| Crystal | Symmetry | Theory | Remark | Result |
|---|---|---|---|---|
| MgCo3P2 | C2/m, #12 | r2SCAN | - | real part of the dielectric function at 633 nm 0.88; imaginary part of the dielectric constant at a wavelength of 633 nm 20 |
| Mg(VO)2(PO4)2 | C2/m, #12 | r²SCAN+U | without LO-TO splitting | highest Γ-point phonon frequency 1178 1/cm |